First-principles data

NiMn₂N₂ in C2/m, No. 12 was studied in DFT-r2SCAN, where its avg. Bader charge (Ni) equals 0.51 e, its avg. Bader charge (Mn) equals 1.17 e and its avg. Bader charge (N) equals -1.43 e.